When Zn4Fe (space group I4/m, no. 87) is calculated with r²SCAN, the density of states at the Fermi energy is 0.38 per eV per atom.
We ran HSEsol on a sheet of Po2Bi2S (space group R-3m) (2 layers) and found that its calculated minimum direct band gap is 0.821 eV.
When Sr3Ga3Ge2NbO14 (space group P321) is calculated with r²SCAN, the bandgap pressure coefficient αP is 29.9 meV/GPa, the calculated dE_g/d ln V is -2.99 eV, the calculated hydrostatic deformation potential of the lowest direct gap (dE/d ln V) is -2.38 eV and the modulus of hydrostatic compression is 99.9 GPa.
We ran r²SCAN on the (001) face of Ta4ScB6 (space group Cmmm, no. 65) (half a plane of Ta2B4 termination above ScTa2B2) and found that its outward displacement of the outermost Ta atoms relative to the slab centre is -0.12 Å.
When CdRhHo4 (space group F-43m, no. 216) is calculated with r²SCAN, the average Bader volume of Ho is 22.1 Å^3, the average Bader volume of Rh is 31.3 Å^3 and the average Bader volume of Cd is 31.9 Å^3.
We ran r²SCAN + spin-orbit coupling on holes in ordered Sr0.75Ca0.25Se (space group Cmmm, no. 65) and found that its Seebeck coefficient S at T = 600 K and doping concentration 1e+18 cm⁻³ is 595 μV/K, its Seebeck coefficient S at T = 600 K and doping concentration 1e+19 cm⁻³ is 398 μV/K, its Seebeck coefficient S at T = 600 K and doping concentration 1e+20 cm⁻³ is 210 μV/K and its Seebeck coefficient S at T = 600 K and doping concentration 1e+21 cm⁻³ is 79 μV/K.
When TlBrF (space group Pm, no. 6) is calculated with HSE06, the calculated lowest direct bandgap is 2.80 eV.
We ran r²SCAN on Ba2PdAl2 (space group R-3m) and found that its E_f is -0.49 eV/atom.
When Bi on the Ge site in bismuth germanate (space group I-43d, no. 220) is calculated with r²SCAN with HSE06 band edges, the (-1/-3) charge transition level above the VBM is 3.67 eV and the (-1/-3) charge transition level below the CBM is 1.28 eV.
We ran r²SCAN+rVV10 on K2SrCdP2 (space group Pmc21) and found that its electron effective mass along [100] is 0.14 m_e, its electron effective mass along [001] is 0.22 m_e and its me* along b is 0.26 m_e.
When MnAgSe2 (space group P-3m1, no. 164) is calculated with r²SCAN + spin-orbit coupling, the orbital moment per Ag atom (M ∥ c) is 0.006 μB and the orbital moment μL of Ag for spins parallel to the a axis is 0.006 μB.
When Ti2MnSr3O9 (space group P-3m1, no. 164) is calculated with r²SCAN+U, the VB1–VB2 splitting in the spin channel of the VBM is 0.00 eV.